Simulation summary

Q: What does r²SCAN+rVV10 give for Rb5TaTl2As4 in Pnma, orthorhombic?
A: The m_h* (∥ b) is 1.4 m₀, the m*_h,a is 3.8 m₀ and the hole mass parallel to the c-axis is 23 m₀.

Q: What does r²SCAN+rVV10 give for C22H42 in P-1?
A: The effective mass of holes at 4° to the a-axis is 2.4 m₀ and the effective hole mass at 5 degrees from the direction perpendicular to the a–c plane is 13 m₀.

Task: estimate the r²SCAN result for LiGeBO4 in I-4.
Answer: m* of holes parallel to the (001) plane 3.9 m₀ and hole mass parallel to the c-axis 9.8 m₀

Q: What does r²SCAN+U give for MgMo2O4 in Cm?
A: The m_h* (∥ b) is 1.6 m₀ and the m*_h,a is 6.8 m₀.

Experimentally, PbSe (Fm-3m) has a hole mass of 0.34 m_e (300 K).
Q: What does r²SCAN+rVV10 give for lead selenide in Cm, monoclinic?
A: The hole effective mass at 4° from the normal to the ab plane is 0.27 m₀, the m_h* (∥ b) is 0.52 m₀ and the effective mass of holes at 4° to the a-axis is 5.7 m₀.

Task: estimate the r²SCAN result for SrRhAsO6 in P312.
Answer: m* of holes parallel to the (001) plane 1.3 m₀ and hole mass parallel to the c-axis 46 m₀

Q: What does r²SCAN give for CsNbB2O6 in Pmn21?
A: The hole mass parallel to the c-axis is 1.9 m₀, the m_h* (∥ b) is 2.6 m₀ and the m*_h,a is 3.1 m₀.

Task: estimate the r²SCAN result for AgVOF4 in P21/c, monoclinic.
Answer: m_h* (∥ b) 4.4 m₀ and m*_h,a 4.5 m₀

Task: estimate the r²SCAN result for GaTa2V2Se8 in Imm2, orthorhombic.
Answer: m_h* (∥ b) 3.5 m₀, m*_h,a 5.1 m₀ and hole mass parallel to the c-axis 15 m₀

Q: What does r²SCAN+rVV10 give for rubidium tetrabromopalladate in P4/mmm, tetragonal?
A: The m* of holes parallel to the (001) plane is 14 m₀ and the hole mass parallel to the c-axis is 2.5 m₀.

Task: estimate the r²SCAN+rVV10 result for C16H22La2O14P4 in P-1, triclinic.
Answer: hole effective mass along [110] 2.8 m₀ and hole effective mass at 11° from the normal to the ab plane 44 m₀

Task: estimate the r²SCAN result for KMoO2(PO4) in Fddd.
Answer: hole mass parallel to the c-axis 5.6 m₀, m*_h,a 7.8 m₀ and m_h* (∥ b) 10 m₀

Q: What does r²SCAN+rVV10 give for CsAgSnCl6 in P312, trigonal?
A: The m* of holes parallel to the (001) plane is 16 m₀.

Q: What does r²SCAN+rVV10 give for Tl3BS4 in C2, monoclinic?
A: The hole effective mass at 15° from the c axis is 0.76 m₀, the m_h* (∥ b) is 1.2 m₀ and the hole effective mass at 15 degrees from the direction perpendicular to the bc plane is 2.4 m₀.

Task: estimate the r²SCAN+rVV10 result for C12H12AgCuN3O7 in P-1, triclinic.
Answer: hole effective mass along [1−10] 8.5 m₀, hole mass along an axis tilted 11° from [110] 21 m₀ and hole effective mass at 10° from the normal to the ab plane 49 m₀

Q: What does r²SCAN give for Cu2HgSiSe4 in I-42m, tetragonal?
A: The m* of holes parallel to the (001) plane is 0.78 m₀ and the hole mass parallel to the c-axis is 0.75 m₀.

Task: estimate the r²SCAN result for CsRuIO6 in P312, trigonal.
Answer: m* of holes parallel to the (001) plane 1.1 m₀

Task: estimate the r²SCAN result for Ge3Si2O(PO4)6 in P-31c, trigonal.
Answer: m* of holes parallel to the (001) plane 13 m₀ and hole mass parallel to the c-axis 3.1 m₀

Task: estimate the r²SCAN result for lead fluoroberyllate in I41/amd, tetragonal.
Answer: m* of holes parallel to the (001) plane 2.1 m₀ and hole mass parallel to the c-axis 6.7 m₀

Q: What does r²SCAN+rVV10 give for BaZrTe3 in Pnma?
A: The m_h* (∥ b) is 0.32 m₀, the m*_h,a is 0.72 m₀ and the hole mass parallel to the c-axis is 1.9 m₀.

Task: estimate the r²SCAN+U+rVV10 result for TlMnBr2Cl in P4/mmm, tetragonal.
Answer: m* of holes parallel to the (001) plane 1.4 m₀ and hole mass parallel to the c-axis 3.1 m₀

Task: estimate the r²SCAN result for SrBeHf2N4 in Cmcm, orthorhombic.
Answer: m*_h,a 0.37 m₀, hole mass parallel to the c-axis 0.85 m₀ and m_h* (∥ b) 1.3 m₀

Task: estimate the r²SCAN+rVV10 result for ordered Rb0.25K0.5Na0.25Br in Cmcm, orthorhombic.
Answer: hole mass parallel to the c-axis 3.5 m₀ and m*_h,a 12 m₀

Q: What does r²SCAN+rVV10 give for ordered Rb0.5Na1.5Ga2Se3 in C2/m, monoclinic?
A: The hole effective mass at 8° from the normal to the ab plane is 0.33 m₀, the m_h* (∥ b) is 1.5 m₀ and the effective mass of holes at 8° to the a-axis is 2.6 m₀.